Calculated properties

According to r²SCAN, Ti3Fe3GeAs2 (space group P-62m) has a net spin moment of 0.00 Bohr magnetons per atom.